Computed values

monoclinic Ge2SiSe4 (Pc)
functional: r²SCAN
magnetic moment: 0.00 μB per formula unit